Calculated properties

Within DFT-r2SCAN, potassium lithium sulfate (KLiSO₄) (P6₃) is found to have an electron band mass of 0.61 m_0.
Within r2SCAN+rVV10, C₁₈H₁₄N₄O₂ (P1̄) is found to have an electron band mass of 2.00 m_0.
Within DFT-r2SCAN, Cr₂Cs₂O₇ (C2/c) is found to have an electron band mass of 18.00 m_0.
CaGa₄O₇ (C2/c) was studied in HSE06 with spin-orbit coupling where it matters, over all directions, where its electron band mass equals 0.38 m_0.
AgLiO₄Rb₂Th (Cm) was studied in DFT-PBEsol, where its electron band mass equals 0.68 m_0.
Within DFT-PBEsol, AlGa₃O₈Zn₂ (R3̄m) is found to have an electron band mass of 0.26 m_0.
FePtBr6 (C2/c) was studied in r2SCAN+U+rVV10, where its electron band mass equals 3.10 m_0.
selenium monosulfide (SeS) (P1) (+1% (001) biaxial strain) was studied in GLLB-SC (remark: doubtful), where its electron band mass equals 1.23 m_0.
Cs4LiPu3O12 (Fmm2) was studied in DFT-r2SCAN, where its electron band mass equals 3.90 m_0.
Sb2(SO4)3 (R-3) was studied in DFT-r2SCAN, where its electron band mass equals 2.80 m_0.
Tl2NbO3F (I4mm) (-1.5% uniaxial strain along [100]) was studied in LAK (remark: doubtful), where its electron band mass equals 0.51 m_0.
Ac₂MgMnS₅ (Cmc2₁) was studied in DFT-r2SCAN, where its electron band mass equals 0.53 m_0.
BeAsBr (Cmcm) was studied in r2SCAN+rVV10, where its electron band mass equals 0.27 m_0.
Within DFT-r2SCAN, N₈Na₄Pa₃U (R3̄m) is found to have an electron band mass of 18.00 m_0.
C₁₄H₆Br₂O₂ (P1̄) (under 6 GPa) was studied in r2SCAN+D3(BJ) (remark: doubtful), where its electron band mass equals 1.75 m_0.
tapiolite-(Mn) (manganese tantalate) was studied in r2SCAN+U, where its electron band mass equals 1.90 m_0.